Simulation summary

Ca2Pd6As3 (P-62m) by DFT (r2SCAN) → unscreened Drude ħω_p 2.89 eV, minimum unscreened plasma energy over polarizations 2.63 eV, lowest plasmon excitation energy 11.38 eV, total solar absorptance of an opaque surface 45 %, visible light transmittance of a 10 nm film 25 %, bandwidth of hyperbolic dispersion 0.00 eV
Ca2Mg2Cu3Zn12 (R-3m, No. 166) by DFT (r2SCAN) → atomic volume 16 Å³/atom
Pd2CdSi (P2_1, No. 4) by DFT (r2SCAN) → magnetization M 0.0 μB/atom
Nb2W5 (R-3m, No. 166) by HISS → density of states within about 0.2 eV of the Fermi energy 0.308 states/eV per atom
Y2PtPd3 (R-3m) by rSCAN → density of states within about 0.2 eV of the Fermi energy 0.480 states/eV per atom
YMg2Si2 (P4/mmm, No. 123) by DFT (r2SCAN) → shear modulus of elasticity 47.9 GPa, elastic modulus 118 GPa, Poisson's ratio 0.23, ρ_calc 3.19 g/cm^3, modulus of hydrostatic compression 73.8 GPa, universal anisotropy index A^U 0.43
Ge2H12B2N2 (P2_1/c, No. 14) by DFT (r2SCAN) → electron band mass 0.75 m0
VMnCo2 (P4/mmm, No. 123) by DFT (r2SCAN) → avg. Bader vol. (V) 10.1 Å^3, avg. Bader vol. (Mn) 11.7 Å^3, avg. Bader vol. (Co) 12.9 Å^3
P-4m2 InGaAs2(001) [zincblende (100)] on R-3m LaCuO2(01-12) by r2SCAN+rVV10 → interfacial work of separation 0.89 J/m², shortest interfacial contact distance 1.94 Å, interfacial dipole shift 1.64 eV
GdNiP2 (P4/nmm, No. 129) by PET-OMat-S (machine-learned potential) → softest optical mode frequency at q = 0 (negative if unstable) -169.2 1/cm
MgZnSeS (P3m1, No. 156), holes in the valence band by HSE06 + spin-orbit coupling → thermoelectric power (TEP) at 600 K with doping of 1e+18 per cubic centimetre 582 μV/K, thermoelectric power (TEP) at 600 K with doping of 1e+19 per cubic centimetre 386 μV/K, thermoelectric power (TEP) at 600 K with doping of 1e+20 per cubic centimetre 204 μV/K, thermoelectric power (TEP) at 600 K with doping of 1e+21 per cubic centimetre 85 μV/K
Cu2O (Pn-3m, No. 224), nitrogen–vacancy complex (N_O–V_O) by hybrid DFT (HSE06) → binding energy (energy released on pairing) for p-type limit, E_F = E_v -0.01 eV, binding energy (energy released on pairing) for E_F = E_v + E_g/2 0.12 eV, binding energy (energy released on pairing) for n-type limit, E_F = E_c 0.12 eV, binding energy (energy released on pairing) for neutral pair from neutral constituents 0.03 eV
CsMnP6O18 (P-1, No. 2) by r2SCAN+U → formation energy relative to the convex hull 62 meV atom⁻¹, ρ_calc 2.68 g/cm^3
Al3PAs2 (Imm2) by DFT (LDA) (remark: doubtful: it includes the strain energy of another functional's geometry) → heat of formation -0.5 eV per atom
AlInSi2S6 (Cm, No. 8), +1.2% [100] uniaxial strain by r2SCAN+D3(BJ) → softest optical mode frequency at q = 0 (negative if unstable) 66.57 1/cm
TiV2Te6 (C2/m, No. 12) by r2SCAN + spin-orbit coupling → spin part of the magnetisation 0.16 T